At the r2SCAN+rVV10 level, Li2ZnSnS4 (space group C2/m) shows a unit cell volume (Z = 4) of 695.0 Å³.

At the r2SCAN meta-GGA level, cubic Ca<sub>3</sub>SbN (space group Pm-3m) shows a cell volume V (5 atoms) of 113.8 Å³.

At the AFQMC level, cubic Al<sub>4</sub>PN<sub>3</sub> (space group Pm-3m) shows a unit cell volume (8 atoms) of 83.60 Å³.

At the PET-OMat-S (machine-learned potential) level, rock-salt InN (space group Fm-3m) shows a volume of the unit cell of 104.8 Å³ and a number of atoms in the cell of 8.

According to r2SCAN meta-GGA, monoclinic Mg<sub>3</sub>ZnS<sub>4</sub> (space group Cm) has a volume of the unit cell of 349.1 Å³ and a number of formula units Z of 2.

According to MACE-MPA-0 (machine-learned potential), monoclinic Al<sub>5</sub>InSbAs<sub>5</sub> (space group Cm) has a unit cell volume of 619.6 Å³, a number of atoms in the cell of 24 and a volume per atom of 25.82 Å³.

At the r2SCAN+rVV10 level, tetragonal KBa<sub>2</sub>NPo (space group P4/mmm) shows a cell volume (5 atoms) of 161.9 Å³ and a volume per atom of 32.38 Å³.

At the MACE-MPA-0 (machine-learned potential) level, Fe6Co (space group R-3m) shows a unit-cell volume (hexagonal axes, 21 atoms) of 248.3 Å³.

According to r2SCAN+D4, monoclinic gold(III) chloride (space group P2<sub>1</sub>/c) has a cell volume of 424.2 Å³ and a number of atoms in the cell of 16.

According to r2SCAN+rVV10, tetragonal Cs<sub>2</sub>LiAuI<sub>6</sub> (space group I4/mmm) has a cell volume V of 811.4 Å³ and a number of atoms in the cell of 20.

At the DFT (PBEsol) level, tetragonal YTi<sub>2</sub>Al<sub>4</sub> (space group I4/mmm) shows a unit cell volume (14 atoms) of 251.7 Å³ and a volume per atom of 17.98 Å³.

At the rev-vdW-DF2 level, NbW₂ReSe₈ (space group Pmm2) shows a conventional cell volume of 249.5 Å³ and a number of atoms in the cell of 12.

According to PET-MAD-S 1.6 (machine-learned potential), triclinic AuAg<sub>4</sub>In (space group P-1) has a volume of the conventional unit cell of 108.8 Å³ and a number of formula units Z of 1.

According to SevenNet-l3i5 (machine-learned potential), hexagonal Li<sub>2</sub>HfMoO<sub>4</sub> (space group P-6m2) has a unit cell volume (Z = 1) of 82.63 Å³.

According to PET-OMat-S (machine-learned potential), Ba3SrCa4Sb4 (space group Amm2) has a conventional cell volume of 900.0 Å³ and a number of formula units Z of 2.

At the EAM (force field) level, orthorhombic Fe<sub>3</sub>Pt<sub>4</sub>Ni<sub>5</sub> (space group Amm2) shows a unit cell volume of 287.2 Å³ and a number of formula units Z of 2.